Computed values

Crystal  Symmetry  System  Theory  Result
GdOsRhSi2  I-4m2, no. 119  -  r²SCAN  Gd 5d projected DOS at the Fermi level (states/eV per Gd atom) 0.46; Gd 4f projected DOS at the Fermi level (states/eV per Gd atom) 0.038; Os 5d projected DOS at the Fermi level (states/eV per Os atom) 0.35; Rh 4d projected DOS at the Fermi level (states/eV per Rh atom) 0.20; Si 3p projected DOS at the Fermi level (states/eV per Si atom) 0.13
Hf2S3Se  Pm  -2.25% biaxial strain in the (100) plane  HSE06+D3  maximum distance from Hf to its first-shell neighbors 2.641 Å; out-of-plane strain ε⊥ for the (100) orientation 0.787 %